According to PBEsol+DMFT at 600 K with a fixed double counting, paramagnetic, FeSi-type manganese monosilicide (double counting: fixed, kelvin: 600) has a paramagnet's gap by DMFT of 0.0 eV, a mass enhancement by DMFT of 2.0, an electronic heat capacity coefficient γ by DMFT, per formula unit of 12.8 mJ/(mol K²), a paramagnet's largest lasting local moment along one axis by DMFT of 0.8 μB and a largest instantaneous local moment along one axis by DMFT of 2.04 μB. Measurements on MnSi (B20, P213) find a Sommerfeld coefficient of 36 mJ/(mol K²) (helical magnetic state). Measurements on MnSi (P213) find a band gap of 0 eV (a metal, no gap).